First-principles data

Within r2SCAN, Ba2Pd (space group Pnnm) is found to have a width of the energy range where the principal components of Re ε differ in sign of 0.00 eV and an average imaginary part of the interband relative permittivity (800–2500 nm) of 25.
Within PBEsol, Fe5 Ni4 Pt4 (space group #87) (at a pressure of 8 GPa) is found to have a calculated Eg of 0.00 eV.
Within evGW0 from r2SCAN, Al5 As3 S3 (space group #25) is found to have a minimum direct band gap (evGW0) of 2.97 eV.
Co3 Nb2 Rh3 (space group #69) was studied in PBEsol, where its volume equals 13.0 Å3/atom.
Within r2SCAN with HSE06 band edges, F on O's site in BaGeOF4 (space group Pbcm) is found to have a 0–0 transition energy for hole capture starting from charge state -1 of 4.12 eV, a Franck-Condon shift dFC for capture of a hole by a center of charge -1 of 2.09 eV, a ⟨ħω⟩ (h⁺ capture, initial q = -1) of 48 meV, a Huang–Rhys factor S (lower bound, hole capture, q = -1) of 43.3, a classical NMP hole-capture barrier (initial charge state -1) of 0.50 eV and a luminescence band maximum for radiative capture of a hole by the defect with charge -1 of 2.03 eV.
Within r2SCAN, La1 N5 Si3 (space group #19) (for T = 300 K) is found to have a lattice thermal conductivity of 7.8 W/(m K), an isotopically pure lattice thermal conductivity of 7.9 W/(m K), a polycrystalline lattice thermal conductivity (100 nm grain size) of 4.1 W/(m K), a thermal diffusivity α (lattice only) of 3.7 mm²/s, a CV per unit volume of 2.11 MJ/(m³ K) and a heat-capacity-weighted anharmonic phonon linewidth as a percentage of frequency of 0.89. Experimentally, it has a thermal conductivity of 4.1 W/(m K) (ceramic).
Within r2SCAN, Gd11 O24 Y5 (space group #5) (for T = 300 K) is found to have a phonon thermal conductivity in the a direction inside one 100 nm grain of 4.2 W/(m K), a lattice thermal conductivity along the b axis within a single 100 nm grain of 4.5 W/(m K) and an intragrain lattice thermal conductivity along c for a grain size of 100 nm of 4.5 W/(m K).
Within r2SCAN, Al2 As2 Ca1 (space group #166) is found to have an average electron effective mass of 0.34 m₀.
Within HSE06+SOC, electrons in LaP5 (space group P21/m) is found to have a Seebeck coefficient S at room temperature and doping concentration 1e+18 cm⁻³ of -501 uV/K, a Seebeck coefficient S at room temperature and doping concentration 1e+19 cm⁻³ of -303 uV/K, a Seebeck coefficient S at room temperature and doping concentration 1e+20 cm⁻³ of -121 uV/K and a Seebeck coefficient S at room temperature and doping concentration 1e+21 cm⁻³ of -28 uV/K.
Within r2SCAN, TiCr2 (space group Fd-3m) is found to have an elastic stiffness constant C11 of 303 GPa, an elastic stiffness constant C12 of 167 GPa and an elastic stiffness constant C44 of 88.4 GPa.
β-Au2Al was studied in r2SCAN, where its occupation n_5d per Au atom equals 9.6, its centroid of the occupied Au 5d PDOS (EF = 0) equals -5.31 eV, its occupation n_3p per Al atom equals 2.4 and its centroid of the occupied Al 3p PDOS (EF = 0) equals -4.77 eV.
The H-P pair (H_i–P_Si) in hafnon (HfSiO4) was studied in r2SCAN (remark: some electrons of P_Si–H_i(-4) may be the host's own), where its metastable ε(3-/4-) − Ev equals 5.24 eV.
Within r2SCAN, Au2ZnSb (space group R-3m) is found to have a magnitude of CQ(Sb) of 117 MHz and a highest Sb NQR frequency of 35.2 MHz.
Within r2SCAN+rVV10, Cr1 Cu1 O4 (space group #74) is found to have a formation energy of -1.43 eV atom⁻¹.
Within GW (G0W0@HSE06), Al3 B3 N3 P2 Sb1 (space group #157) (under biaxial strain of +1.5% in the (0001) plane, other dimensions fixed) is found to have an optical absorption threshold at 10 per micron of 3.656 eV, a R(589 nm) of 22.61 %, a refractive index n (λ = 589 nm) of 2.813, a k (589 nm) of 0.025, a refractive index n (λ = 193 nm) of 2.643 and a k (193 nm) of 1.730.
Within r2SCAN, O4 Pt1 Ti1 (space group #109) (for T = 600 K) is found to have an ω at 50% κph accumulation (100 nm grains) of 90 cm^-1 and an ω at 90% κph accumulation (100 nm grains) of 210 cm^-1.
Li2TlAsBr6 (space group R-3) was studied in r2SCAN+rVV10, where its first-neighbor distance r(As–Br) equals 2.65 Å, its first-neighbor distance r(Li–Br) equals 2.68 Å and its first-neighbor distance r(Tl–Br) equals 3.27 Å.
Within r2SCAN+rVV10, C12H13BrO2 (space group #5) is found to have a volume of 9.5 Å3/atom.
Within r2SCAN, Al3 Ga2 Ni1 Y3 (space group #189) is found to have a D(EF) of 0.27 per eV per atom.
Au1 Ga5 Mg6 (space group #65) was studied in r2SCAN, where its volume equals 18.4 Å3/atom.
H3 O4 P1 (space group #14) was studied in r2SCAN+rVV10, where its Vzz(P) equals -1.79 ×10²¹ V/m² and its ηQ(P) equals 0.49.
Within r2SCAN with HSE06 band edges, Li on Sr's site in Sr7Zr(BO3)6 (space group R-3) (site 18f at 0.04 0.46 0.32) (remark: further charges may be stable) is found to have an ε(0/1-) − Ev of 1.76 eV and an Ec − ε(0/1-) of 4.10 eV.
Within r2SCAN, Ce1 Li4 O4 (space group #63) is found to have an electron DOS effective mass of 27 m₀, an effective density of states in the conduction band at room temperature of 3.5e+21 cm^-3, a spacing of the two lowest CBs of 0.00 eV, a hole effective mass of 1.9 m₀, a hole density-of-states effective mass of 2.4 m₀ and a 300 K effective density of valence-band states NV of 9.1e+19 cm^-3.
As1 C1 F5 N2 O1 Se2 (space group #14) was studied in SevenNet-0+D3(BJ) (machine-learned potential), where its volume equals 14.6 Å3/atom.